1. Ce₄ReBr₅ (C2/m, no. 12): r2SCAN+U ΔH_f -1.56 eV/atom
2. Sr₂MgH₆ (P-3m1, no. 164): hybrid DFT (HSE06) (remark: doubtful) conduction-band effective mass 0.39 m_0
3. Cr₃Rh/amorphous HfO₂ interface: DFT (r2SCAN) (remark: a learned potential made the glass) vacuum work function of the electrode cleaved from the insulator 4.10 eV, unrelaxed work of adhesion 2.68 J m-2
4. In₄Ga₂N₅As (P1, no. 1), silicon substitutional on gallium (4-fold site), substitution level 1/4: DFT (LDA) (remark: doubtful: it includes the strain energy of another functional's geometry) energy of substitution -0.21 eV
5. Ag₂MgP₂S₆ (C2/c, no. 15): hybrid DFT (HSE06) calculated energy band gap 3.54 eV
6. Ag₂CuRhO₄ (P2/m, no. 10): r2SCAN+U Ag 4d PDOS per atom integrated over occupied states 9.7, occupied Ag 4d band center relative to the Fermi level -3.70 eV, Cu 3d PDOS per atom integrated over occupied states 9.2, occupied Cu 3d band center relative to the Fermi level -3.86 eV, Rh 4d PDOS per atom integrated over occupied states 7.0, occupied Rh 4d band center relative to the Fermi level -3.20 eV
7. TaMoS₄ (Pm, no. 6): r2SCAN+rVV10 E_vac − E_CBM (monolayer) 6.00 eV, monolayer thickness between outermost atomic centers 3.12 Å, relaxation strain of the exfoliated layer 0.0 %, repeat distance per layer in the bulk 6.08 Å, minimum interlayer atom–atom distance 3.52 Å
8. BaSrAuSb (F-43m, no. 216), n-type carriers: r2SCAN+SOC (remark: The undoped crystal's own electrons and holes change the coefficient by 10 μV/K or more up to 10¹⁹ per cm³ at 900 K, and the second set's often at heavier doping and lower temperature too. Those values hang on the gap, and on giving electrons and holes the same relaxation time. r2SCAN usually makes a gap too narrow. HSE06 gives these bands a gap of 0.85 eV) Seebeck coefficient (1e+18 cm⁻³ doping, 900 K) -237 uV/K, Seebeck coefficient (1e+19 cm⁻³ doping, 900 K) -462 uV/K, Seebeck coefficient (1e+20 cm⁻³ doping, 900 K) -292 uV/K, Seebeck coefficient (1e+21 cm⁻³ doping, 900 K) -130 uV/K
9. Hf₂InB (R-3m, no. 166): DFT (r2SCAN) average partial charge on hafnium by Bader partitioning 1.55 e, average partial charge on indium by Bader partitioning -0.90 e, average partial charge on boron by Bader partitioning -2.21 e
10. LaGe on InAs(001): r2SCAN with HSE06 band edges (remark: this method failed its lab check) barrier height Φ_Bn -0.74 eV, barrier height Φ_Bp 0.99 eV
11. WMoRu₂ (Pmmm, no. 47): HISS bulk modulus B 344 GPa
12. CsBiCdTe3 (Cmcm): hybrid DFT (HSE06) calculated energy band gap 1.30 eV
13. Co₂CrIn (Fm-3m, no. 225): DFT (r2SCAN) magnetic moment 0.00 μB per atom; vs experiment: saturation moment per atom 0.275 μB (Heusler)
14. SrO₃ (Aea2, no. 41), strontium vacancy, assuming phase equilibrium with the bulk decomposition products: r2SCAN with HSE06 band edges (remark: further charges may be stable) energy of formation for net charge +1 with the electron chemical potential at the VBM 1.52 eV, energy of formation for net charge 0 with the electron chemical potential at the VBM 2.24 eV, energy of formation for net charge -2 with the electron chemical potential at the VBM 4.80 eV
15. Y₅BSe₄ (I4/m, no. 87): DFT (r2SCAN) reflectivity at 450 nm 24 %, reflectivity at 550 nm 21 %, reflectivity at 633 nm 29 %, reflectivity at 650 nm 30 %
16. Ag₂BiAsSe₄ (Imma, no. 74): SevenNet-l3i5 (machine-learned potential) VRH shear modulus G 15.86 GPa, E_VRH 43.81 GPa, ν_H 0.381, speed of sound (longitudinal, polycrystalline) 3.394 km/s, polycrystalline transverse sound velocity 1.489 km/s, Θ_D (elastic) 174.3 K